First-principles data

A sheet of ErHCl (two layers, turned 180°, Cl over Cl) was studied in rVV10, where its density of electronic states g(E) within roughly 0.2 eV on either side of the Fermi level equals 2.433 states/eV per atom, its spin polarisation of the electronic states near the Fermi level equals -93.78 %, its maximum spin magnetic moment on a single atom equals 2.540 μ_B and its interlayer binding energy Eb of the two sheets equals 0.177 J/m^2.

SrZn3Ag2 (P6/mmm) (on the lattice of SrAu3Ag2) was studied in vdW-DF-cx, where its density of electronic states g(E) within roughly 0.2 eV on either side of the Fermi level equals 0.477 states/eV per atom.

LaCoGe₃ (I4mm) was studied in DFT (PBEsol), where its density of electronic states g(E) within roughly 0.2 eV on either side of the Fermi level equals 0.375 states/eV per atom.

The (010) surface of ZrMoGe (Pnma) (3.5 Å film) was studied in r2SCAN meta-GGA, where its density of electronic states g(E) within roughly 0.2 eV on either side of the Fermi level equals 0.535 states/eV per atom.

Pd2Pt6Zr (Imm2) was studied in DFT-LDA, where its density of electronic states g(E) within roughly 0.2 eV on either side of the Fermi level equals 0.908 states/eV per atom.

Within PBEsol+D3(BJ), SrAu₃ (R-3m) is found to have a density of electronic states g(E) within roughly 0.2 eV on either side of the Fermi level of 0.318 states/eV per atom and a Fermi velocity averaged over the Fermi surface of 7.750 10⁵ m/s.

Within DFT-LDA, a film, in (001) orientation, of Ba₂CoN₂ (roughly 13 angstroms thick, using the ordered phase's crystallographic axes, outermost nitrogen atoms replaced by phosphorus) is found to have a density of electronic states g(E) within roughly 0.2 eV on either side of the Fermi level of 0.898 states/eV per atom, a spin polarisation of the electronic states near the Fermi level of -14.11 % and a maximum spin magnetic moment on a single atom of 1.185 μ_B.

Within SCAN+rVV10, Pd3Se2 (R32) is found to have a density of electronic states g(E) within roughly 0.2 eV on either side of the Fermi level of 0.351 states/eV per atom.

A film, in (001) orientation, of NiBiSe (ca. 9 Å thick) was studied in BEEF-vdW, where its density of electronic states g(E) within roughly 0.2 eV on either side of the Fermi level equals 0.512 states/eV per atom.

Within SOGGA, HfPtPdCu (I-4m2) is found to have a density of electronic states g(E) within roughly 0.2 eV on either side of the Fermi level of 0.365 states/eV per atom and a Fermi velocity averaged over the Fermi surface of 5.524 10⁵ m/s.

Within revTPSS, Hf₂V₃Cu (R-3m) (at the lattice parameters of Hf₂V₃Pt) is found to have a density of electronic states g(E) within roughly 0.2 eV on either side of the Fermi level of 1.140 states/eV per atom.

Within r2SCAN meta-GGA, Ga2TeS (R3m) is found to have a density of electronic states g(E) within roughly 0.2 eV on either side of the Fermi level of 0.221 states/eV per atom and a Fermi velocity averaged over the Fermi surface of 7.215 10⁵ m/s.